Crystal & Symmetry & Theory & Remark & Result \\
\hline
PbGe$_{2}$Te$_{2}$Se & No. 1 & PET-OMat-S (machine-learned potential) & - & unit cell volume 359.5 Å³; number of formula units Z 2 \\
HgPb$_{3}$Se$_{3}$Te & No. 160 & GFN1-xTB (tight binding) & - & unit cell volume (hexagonal axes, 24 atoms) 704.2 Å³ \\
SnGeSSe & No. 59 & B1WC & - & unit cell volume 181.1 Å³; number of formula units Z 2; volume per atom 22.64 Å³ \\
Mg$_{2}$Zn$_{3}$SSe$_{4}$ & No. 8 & MACE-MPA-0 (machine-learned potential) & - & unit cell volume 486.5 Å³; number of atoms in the cell 20 \\
Gd(OH)Se & No. 11 & r2SCAN meta-GGA & - & unit cell volume 139.0 Å³; number of atoms in the cell 8; volume per atom 17.37 Å³ \\
MgHgCd2Te4 & I-4 & DFT-LDA & - & unit cell volume 531.6 Å³; number of atoms in the cell 16 \\
orthorhombic InS & No. 58 & r²SCAN+rVV10 & - & unit cell volume (Z = 4) 189.3 Å³ \\
Ga7PAs5Sb & R3m & DFT (PBEsol) & - & unit cell volume (hexagonal axes) 970.8 Å³; number of atoms in the cell 42; volume per atom 23.11 Å³ \\
PtI$_{3}$ & No. 150 & PET-OMAD-S (machine-learned potential) & - & unit cell volume 401.2 Å³; number of atoms in the cell 12; volume per atom 33.43 Å³ \\
Cd$_{2}$MgSSe$_{2}$ & No. 164 & DFT (PBEsol) & - & unit cell volume 125.0 Å³; number of formula units Z 1; volume per atom 20.84 Å³ \\
PtGe3SSe3 & R3m & SevenNet-0 (machine-learned potential) & doubtful: it relaxed to a cell whose proportions differ from the given one's by over 8% & unit cell volume (hexagonal axes) 524.2 Å³; number of atoms in the cell 24; volume per atom 21.84 Å³ \\
Ge$_{4}$SnSSe$_{4}$ & No. 160 & r2SCAN meta-GGA & - & unit cell volume (hexagonal axes) 725.6 Å³; number of formula units Z 3; volume per atom 24.19 Å³ \\
K$_{2}$InSb$_{2}$ & No. 63 & r²SCAN+rVV10 & - & unit cell volume 1508 Å³; number of formula units Z 8 \\
In5PAs4 & I-4 & r2SCAN meta-GGA & - & unit cell volume (20 atoms) 558.3 Å³ \\
Tl$_{2}$GeF$_{6}$ & No. 225 & DFT (PBEsol) & - & unit cell volume 612.6 Å³; number of formula units Z 4 \\
ZrSi2GeO8 & P2/m & DFT (PBEsol) & - & unit cell volume 113.2 Å³; number of formula units Z 1; volume per atom 9.430 Å³ \\
PtI$_{2}$ & No. 64 & r2SCAN meta-GGA & - & unit cell volume 3073 Å³; number of atoms in the cell 84 \\
rock-salt InN & - & DFT (PBE) & - & unit cell volume (8 atoms) 105.8 Å³ \\
Ge$_{3}$Si$_{3}$N$_{8}$ & No. 6 & PET-OMat-S (machine-learned potential) & - & unit cell volume 162.8 Å³; number of formula units Z 1 \\
TaNiCu & P-6m2 & r2SCAN meta-GGA & - & unit cell volume 39.32 Å³; number of atoms in the cell 3; volume per atom 13.11 Å³ \\
FeCoGa$_{2}$ & No. 12 & SevenNet-l3i5 (machine-learned potential) & - & unit cell volume 98.12 Å³; number of formula units Z 2 \\
ZrZnGa2 & P4/mmm & optB88-vdW & - & unit cell volume 67.62 Å³; number of formula units Z 1; volume per atom 16.90 Å³ \\
RaAc$_{2}$PtO$_{5}$ & No. 127 & r2SCAN meta-GGA & - & unit cell volume 309.4 Å³; number of atoms in the cell 18 \\
Ba$_{2}$AgSb & No. 225 & HSE06 hybrid DFT & - & unit cell volume 582.4 Å³; number of atoms in the cell 16 \\